compound	symmetry	case	observed	theory	remark	result
YWO4	P2/c, no. 13	-	-	r²SCAN+U	-	density 7.64 g/cc
CaIrF6	R-3, no. 148	-	-	r2SCAN meta-GGA	-	B_0 15 GPa
Hf2TaWSi2	Pmn2_1, no. 31	2 + 2 superlattice	-	SG4	-	formation energy from the elements -0.8 eV atom⁻¹
AgNi2Te3	P-3m1, no. 164	-	-	r2SCAN meta-GGA	-	plasma energy 1.96 eV; rms Fermi velocity ⟨v_F²⟩^(1/2) 3.77 ×10⁵ m/s; ρλ 54.1 ×10⁻¹⁶ Ω m²; minimum plasma energy ħω_p 1.46 eV; highest plasma frequency ω_p in any direction 2.17 eV; ρλ along the most favorable axis 45.5 ×10⁻¹⁶ Ω m²
AuCdSb	F-43m, no. 216	(331) face	-	r2SCAN meta-GGA	-	surface energy per unit area 0.5 J/m²
MgNiCo3O8	R-3m	-	-	r²SCAN+U shifted to the HSE06 gap	-	computed blueshift of the absorption onset from the bandgap 0.05 eV; photon energy at which the direct absorption coefficient reaches 10 μm⁻¹ 2.13 eV; direct optical absorption coefficient α at λ = 589 nm 4.5 per μm; theoretical maximum power conversion efficiency of a 0.5 μm thick solar cell from direct absorption 20.1 %
Hf2N	P4_2/mnm, no. 136	-	-	r2SCAN meta-GGA	-	V/N 15 Å³/atom
RhPdO2	R-3m	-3% uniaxial strain along [11-20]	-	r2SCAN meta-GGA	-	V/N 12 Å³/atom
Li3AsO4	Pmn2_1, no. 31	-	-	r2SCAN meta-GGA	signs depend on the cell's orientation	clamped-ion electro-optic coefficient r33 -0.11 pm/V; clamped-ion electro-optic coefficient r13 0.03 pm/V; clamped-ion electro-optic coefficient r23 -0.12 pm/V; clamped-ion electro-optic coefficient r51 0.02 pm/V; clamped-ion electro-optic coefficient r42 -0.11 pm/V
V4Al23	P6_3/mmc, no. 194	at 600 K	-	r2SCAN meta-GGA	-	median free path of the heat carriers 15 nm; median heat-carrier speed 4.2 km s⁻¹; median relaxation time τ of the heat carriers 2.5 ps
Li2InBS4	Ama2	-	-	PET-MAD-S 1.6 (machine-learned potential)	-	Hill-averaged shear modulus G_H 25.04 GPa; polycrystalline Young's modulus (Hill) 64.07 GPa; maximum phonon frequency at Γ (simulation cell) 748.3 cm⁻¹; energy difference ΔE with respect to the I-4 ordered configuration 45.59 meV/atom; Hill-averaged Poisson ratio 0.280; longitudinal acoustic velocity (polycrystalline average) 5.280 km s⁻¹
TbCu2Al3	P6/mmm, no. 191	-	-	PET-OMat-S (machine-learned potential)	-	lowest ω_opt(Γ) (< 0 if imaginary) 113.9 cm⁻¹
Y2Rh6C	Fm-3m	-	-	r2SCAN meta-GGA	-	per-atom electron population of the occupied Y(4d) states 2.1; centroid of the occupied Y 4d PDOS (E_F = 0) -2.64 eV; per-atom electron population of the occupied Rh(4d) states 8.2; centroid of the occupied Rh 4d PDOS (E_F = 0) -2.49 eV; per-atom electron population of the occupied C(2p) states 3.1; centroid of the occupied C 2p PDOS (E_F = 0) -5.67 eV
K2UWO6	I4/mmm, no. 139	-	-	HSE06 hybrid DFT	-	computed E_g^dir 1.31 eV
Mg5Co6Al	Immm	-	-	r²SCAN+rVV10	-	magnetic moment per atom 0.7 μB/atom
monoclinic TlReO4	-	-	-	HSE06 hybrid DFT	-	computed E_g^dir 4.25 eV; computed fundamental gap including spin–orbit effects 4.17 eV; computed smallest direct gap including spin–orbit coupling (SOC) 4.17 eV
Sr2NiPt	Amm2	-	-	r2SCAN meta-GGA	-	mean Bader atomic volume of strontium 21.7 Å^3; mean Bader atomic volume of nickel 26.9 Å^3; mean Bader atomic volume of platinum 36.4 Å^3
Rb3LaTm2S6	C2/m, no. 12	-	-	r²SCAN+rVV10 shifted to the HSE06 gap	-	refractive index n (λ → ∞) 2.14; high-frequency relative permittivity 4.57; refractive index at 589 nm 2.23; Δn(λ → ∞) 0.087; 589 nm birefringence 0.109; Abbe coefficient 16
C54-TiSi2	-	-	density 3.9 g/cm³ (orthorhombic)	revTPSS	-	density 4.18 g/cc; DOS at E_F 0.37 per eV per atom
Ni3Cu7	C2/m, no. 12	+1% biaxial strain in the (010) plane	-	GGA-PBEsol	-	computed E_gap 0.0 eV
CaCuZn2	R3m, no. 160	-	-	r2SCAN meta-GGA	-	Re(ε) at 633 nm -8.8; absorptive part ε_2 of the complex permittivity for 633 nm light 6.5
InTiIrO6	P4_2nm, no. 102	-	-	r2SCAN meta-GGA	-	G-modulus 89.5 GPa; Young modulus 237 GPa; Poisson's coefficient ν 0.32; density 7.33 g/cc; bulk modulus 222 GPa; universal anisotropy index (5G_V/G_R + K_V/K_R − 6) 1.7
Ag2W2O7	P-1	Ta on W's site, site 2i at 0.23 0.79 0.05	-	HSE06 hybrid DFT	further charges may be stable	acceptor level (0/−) above E_v 0.42 eV; acceptor level (0/−) below E_c 2.44 eV
Ca2PtIn6	P-3m1, no. 164	-	-	r2SCAN meta-GGA	-	interband imaginary permittivity ε″ at 0.5 eV 92; interband imaginary permittivity ε″ at 0.75 eV 64; interband imaginary permittivity ε″ at 1 eV 56; interband imaginary permittivity ε″ at 1.25 eV 41; interband imaginary permittivity ε″ at 1.5 eV 26; interband imaginary permittivity ε″ at 2 eV 14
CaAl4	I4/mmm	(100) surface, 6.4 Å film	-	GGA-PBEsol	-	surface energy per unit area 1.0 J/m²
MnNi2Pt9	P-3m1, no. 164	-	-	HSE06 hybrid DFT	doubtful	V/N 15 Å³/atom
BaS3	P-42_1m, no. 113	-	density 3.94 g/cm³	r²SCAN+rVV10	-	energy above the convex hull 0.0 meV/atom; energy of cohesion 4.19 eV atom⁻¹; density 3.95 g/cc
Sc3GaO	Pm-3m, no. 221	-	-	r2SCAN meta-GGA	-	D(E_F) 0.58 per eV per atom
KNa2PS4	I-42m, no. 121	-	-	r²SCAN+rVV10 shifted to the HSE06 gap	-	n_o(589 nm) 1.99; n_c(589 nm) 1.97
Hg3SSe2	P3m1, no. 156	on the lattice of Cd3SSe2	-	HSE06 hybrid DFT	-	computed E_gap 0.0 eV
YAgZn4	P6/mmm, no. 191	-	-	r2SCAN meta-GGA	-	bare Drude plasma energy 5.88 eV; minimum principal-axis bare plasma energy ħω_p,min 5.52 eV; energy of the lowest plasmon mode 12.73 eV; LSPR quality factor −ε′/ε″ (λ = 633 nm) 1.4; solar absorptance of an opaque sample 30 %; VLT (10 nm film) 43 %
GaV2O6	P4_2nm, no. 102	-	-	r²SCAN+U	-	density 5.05 g/cc